First-principles data

Within r2SCAN, Cu3WO6 (Pa-3) is found to have a heat capacity at constant volume (50 K) of 37 J/(mol K), a heat capacity at constant volume (100 K) of 86 J/(mol K), a heat capacity at constant volume (200 K) of 155 J/(mol K), a heat capacity at constant volume (298 K) of 192 J/(mol K), a heat capacity at constant volume (600 K) of 231 J/(mol K) and a heat capacity at constant volume (1000 K) of 242 J/(mol K). Within r2SCAN, rhombohedral intermetallic Na$_2$Pt$_3$Ga (R$\bar{3}$m) is found to have an energy above the hull (EAH) of 0.0 meV/atom, an E$_{coh}$ of 4.24 eV per atom, an electronic DOS g(E$_F$) of 0.34 per eV per atom, a Sommerfeld parameter γ from the bare DOS at E$_F$ of 4.86 mJ/(mol K²), a calculated density of 11.18 g/cm3 and an energy of formation including the spin-orbit interaction of -0.534 eV per atom. Within PBEsol+DMFT, orthorhombic manganese boride (MnB$_4$) (Pnnm) ((100) plane strained biaxially by +3%, remaining dimensions unchanged) is found to have a Sommerfeld coefficient γ of 12.905 mJ/(mol K²). tetragonal strontium calcium aluminum oxide (Sr$_2$CaAlO) (P4/mmm) was studied in r2SCAN+rVV10, where its energy above the hull (EAH) equals 74 meV/atom, its E$_{coh}$ equals 3.88 eV per atom, its electronic DOS g(E$_F$) equals 0.36 per eV per atom, its Sommerfeld parameter γ from the bare DOS at E$_F$ equals 4.30 mJ/(mol K²) and its calculated density equals 3.34 g/cm3. Within r2SCAN+U, tetragonal magnesium cobalt manganese oxide (Mg$_{14}$CoMnO$_{16}$) (P4/mmm) is found to have a vibrational contribution to the entropy at 50 K of 6 J/(mol K), a vibrational contribution to the entropy at 100 K of 51 J/(mol K), a vibrational contribution to the entropy at 200 K of 253 J/(mol K), a vibrational contribution to the entropy at 298 K of 464 J/(mol K), a vibrational contribution to the entropy at 600 K of 941 J/(mol K) and a vibrational contribution to the entropy at 1000 K of 1328 J/(mol K). LiFePb2O6 (R3) was studied in PBEsol+DMFT, where its Sommerfeld coefficient γ equals 63.67 mJ/(mol K²). Within r2SCAN, tetragonal scandium iron phosphide (ScFe$_4$P$_2$) (P4$_2$/mnm) is found to have a vibrational contribution to the entropy at 50 K of 11.9 J/(mol K), a vibrational contribution to the entropy at 100 K of 49.0 J/(mol K), a vibrational contribution to the entropy at 200 K of 126.7 J/(mol K), a vibrational contribution to the entropy at 298 K of 185.5 J/(mol K), a vibrational contribution to the entropy at 600 K of 300.3 J/(mol K) and a vibrational contribution to the entropy at 1000 K of 387.8 J/(mol K). Ba6PtAu2P (R3) was studied in r2SCAN, where its energy above the hull (EAH) equals 81 meV/atom, its E$_{coh}$ equals 3.58 eV per atom, its electronic DOS g(E$_F$) equals 0.92 per eV per atom, its Sommerfeld parameter γ from the bare DOS at E$_F$ equals 21.6 mJ/(mol K²), its calculated density equals 5.65 g/cm3 and its energy of formation including the spin-orbit interaction equals -0.751 eV per atom. Within r2SCAN, Ag6Zn5 (C2/m) is found to have an energy above the hull (EAH) of 56 meV/atom, an E$_{coh}$ of 2.22 eV per atom, an electronic DOS g(E$_F$) of 0.25 per eV per atom, a Sommerfeld parameter γ from the bare DOS at E$_F$ of 6.5 mJ/(mol K²) and a calculated density of 9.08 g/cm3. Within r2SCAN, harmonic, trigonal SrGeTeO$_6$ (P312) is found to have an edge wavenumber ratio ν$_{high}$/ν$_{low}$ for the first gap in the r2SCAN lattice vibration spectrum (1 in the absence of a gap) of 1.12, a zero-point vibrational energy (ZPVE) from the r2SCAN meta-GGA of 73.6 meV/atom and a harmonic vibrational entropy at 298 K from r2SCAN of 162.0 J/(mol K). Within PBEsol, trigonal magnesium lanthanum silver phosphide (MgLaAgP$_2$) (P3m1) is found to have a constant-pressure heat capacity at 300 K of 117.15 J/(mol K), an absolute entropy at 298.15 K of 157.95 J/(mol K) and a long-wavelength index of refraction (isotropic average) of 3.663. cubic intermetallic RuRh$_3$ (Pm$\bar{3}$m) was studied in r2SCAN, where its energy above the hull (EAH) equals 44 meV/atom, its E$_{coh}$ equals 5.62 eV per atom, its electronic DOS g(E$_F$) equals 1.14 per eV per atom, its Sommerfeld parameter γ from the bare DOS at E$_F$ equals 10.72 mJ/(mol K²) and its calculated density equals 12.46 g/cm3. As measured, Rh0.75Ru0.25 (alloy, Fm-3m) has a Sommerfeld coefficient of 4.385 mJ/(mol K²) (low-temperature specific heat). Within r2SCAN, orthorhombic intermetallic LaYNiPd (Amm2) is found to have an energy above the hull (EAH) of 41 meV/atom, an E$_{coh}$ of 4.77 eV per atom, an electronic DOS g(E$_F$) of 0.66 per eV per atom, a Sommerfeld parameter γ from the bare DOS at E$_F$ of 6.20 mJ/(mol K²) and a calculated density of 7.19 g/cm3. orthorhombic lanthanum cobalt hydride (LaCoH$_5$) (Immm) was studied in PBEsol+DMFT, where its Sommerfeld coefficient γ equals 3.493 mJ/(mol K²). cubic titanium iron boride (Ti$_3$Fe$_{20}$B$_6$) (Fm$\bar{3}$m) was studied in r2SCAN, where its energy above the hull (EAH) equals 112 meV/atom, its E$_{coh}$ equals 5.22 eV per atom, its electronic DOS g(E$_F$) equals 0.66 per eV per atom, its Sommerfeld parameter γ from the bare DOS at E$_F$ equals 44.7 mJ/(mol K²) and its calculated density equals 7.13 g/cm3. Within r2SCAN, monoclinic beryllium copper aluminum selenide (BeCuAlSe$_3$) (Cm) is found to have a wavenumber of the lowest-lying optical phonon at the Brillouin zone centre (negative if imaginary) of 73.80 cm-1, a linear CTE α$_{avg}$ (300 K) of 7.960 ppm/K, a heat-capacity-weighted average of the mode Grüneisen parameters at 300 K of 0.973, a constant-pressure heat capacity at 300 K of 133.08 J/(mol K) and an absolute entropy at 298.15 K of 177.30 J/(mol K). Within PBEsol+DMFT, the (110) face of monoclinic iridium cobalt germanide (Ir$_2$CoGe$_4$) (C2/m) (slab thickness = 9.8 Å) (remark: doubtful: the k-mesh, or the interpolation on it, may be too coarse) is found to have a Sommerfeld coefficient γ of 9.037 mJ/(mol K²). Within r2SCAN+rVV10, monoclinic Y$_4$Sb$_2$TeSe (P2/m) is found to have an energy above the hull (EAH) of 26 meV/atom, an E$_{coh}$ of 5.14 eV per atom, an electronic DOS g(E$_F$) of 0.38 per eV per atom, a Sommerfeld parameter γ from the bare DOS at E$_F$ of 7.12 mJ/(mol K²), a calculated density of 5.98 g/cm3 and an energy of formation including the spin-orbit interaction of -1.613 eV per atom. rhombohedral magnesium gold aluminum germanide (MgAuAl$_4$Ge$_2$) (R$\bar{3}$m) was studied in r2SCAN, where its energy above the hull (EAH) equals 0.0 meV/atom, its E$_{coh}$ equals 3.67 eV per atom, its electronic DOS g(E$_F$) equals 0.14 per eV per atom, its Sommerfeld parameter γ from the bare DOS at E$_F$ equals 2.64 mJ/(mol K²), its calculated density equals 5.14 g/cm3 and its energy of formation including the spin-orbit interaction equals -0.284 eV per atom. Within r2SCAN, Zr$_{65}$Au$_{13}$Ni$_{12}$Si$_{10}$ glass (remark: a learned potential made the glass) is found to have an electronic DOS g(E$_F$) of 0.89 per eV per atom and a bare Sommerfeld coefficient of 2.5 ×10⁻⁴ k_B/K per atom. PuNi3-type YNi$_3$ was studied in r2SCAN, where its heat capacity at constant volume (50 K) equals 23.6 J/(mol K), its heat capacity at constant volume (100 K) equals 61.2 J/(mol K), its heat capacity at constant volume (200 K) equals 86.8 J/(mol K), its heat capacity at constant volume (298 K) equals 93.6 J/(mol K), its heat capacity at constant volume (600 K) equals 98.4 J/(mol K) and its heat capacity at constant volume (1000 K) equals 99.2 J/(mol K). Within r2SCAN+U, triclinic copper nickel fluoride (Cu$_3$NiF$_6$) (P$\bar{1}$) is found to have an energy above the hull (EAH) of 183 meV/atom, an electronic DOS g(E$_F$) of 0.23 per eV per atom, a Sommerfeld parameter γ from the bare DOS at E$_F$ of 5.4 mJ/(mol K²) and a calculated density of 4.44 g/cm3. rhombohedral intermetallic BaLa$_2$Co (R3m) was studied in PBEsol+DMFT, where its Sommerfeld coefficient γ equals 9.392 mJ/(mol K²). Within r2SCAN, harmonic, at constant volume, tetragonal Ba$_3$SiO$_5$ (I4/mcm) is found to have a r2SCAN harmonic phonon heat capacity at 298 K of 180.0 J/(mol K).